{"formula": "tetragonal PtNa2H4", "sg": "I4/mmm, #139", "case": "temperature: 600, bands: hse06, doping: 21", "xc": "Boltzmann transport with scattering in proportion to the density of states (r²SCAN's bands fitted to HSE06's, without spin-orbit coupling)", "Seebeck coefficient at 600 K and a hole concentration of 10²¹ cm⁻³ with a scattering rate proportional to the density of states [μV/K]": 156}